| Crystal | Space group | Case | Functional | Remark | Result | lab value |
|---|---|---|---|---|---|---|
| In<sub>2</sub>AlN<sub>3</sub>(110) surface | Cmc2<sub>1</sub> | terminated by N over In, from the bulk band edges | DFT (r2SCAN) | - | surface EA 4.3 eV | - |
| La<sub>2</sub>W<sub>2</sub>Si<sub>2</sub>C(20-1) surface | C2/m | terminated by La over W | DFT (r2SCAN) | - | work function φ 2.4 eV | - |
| Zn<sub>2</sub>HgS<sub>2</sub>Te | I-4m2 | 3 GPa | hybrid DFT (HSE06) | - | average volume per atom 24 A^3/atom | - |
| V<sub>6</sub>WCr<sub>5</sub> | Cmmm | - | DFT (r2SCAN) | - | slope of ln(magnetic moment) vs. ln(volume) 7.18; bulk modulus −V(∂P/∂V) 125 GPa | - |
| Ta<sub>2</sub>NbO<sub>6</sub> | P4<sub>2</sub>/mnm | - | DFT (r2SCAN) | - | ∂E<sub>g</sub>/∂p -9.7 meV/GPa; calculated volume deformation potential of the band gap a<sub>V</sub> 2.39 eV; calculated volume deformation potential of the minimum direct band gap 1.79 eV; slope of ln(magnetic moment) vs. ln(volume) 2.05; bulk modulus −V(∂P/∂V) 248 GPa | - |
| ScRhSi | Pnma | - | DFT (r2SCAN) | - | 3d-projected local density of states at the Fermi level per eV per scandium atom 0.46; 4d-projected local density of states at the Fermi level per eV per rhodium atom 0.26; 3p-projected local density of states at the Fermi level per eV per silicon atom 0.23 | - |
| K<sub>2</sub>NaAgF<sub>4</sub> | P2/m | - | DFT (r2SCAN) | - | formation energy from the elements -2.5 eV/atom | - |
| La<sub>2</sub>Au<sub>3</sub>ZnIn<sub>4</sub> | P-4m2 | - | DFT (r2SCAN) | - | average volume per atom 24 A^3/atom | - |
| Nd2Zr2O7 | Fd-3m | - | vdW-DF3-opt2 | - | formation energy from the elements -3.7 eV/atom | formation enthalpy = -967.24 kcal/mol, or -3.8131 eV/atom (298 K) |
| RaHfS<sub>3</sub> | Pnma | - | DD-r²SCANH with spin-orbit coupling | - | bandgap difference (lowest direct − fundamental, DD-r2SCANH) 0.00 eV | - |
| RbNi(CN)2Br | I4/mmm | - | DFT (r2SCAN) | - | n(N 2p) per atom summed over filled states 3.7; VBM-referenced center of mass of the occupied N 2p partial DOS -4.63 eV; n(Br 4p) per atom summed over filled states 5.7; VBM-referenced center of mass of the occupied Br 4p partial DOS -1.83 eV | - |
| amorphous Ge25As24Te51 | - | - | r²SCAN with HSE06's shift | a learned potential made the glass | real part of the refractive index at 1550 nm 4.265 | - |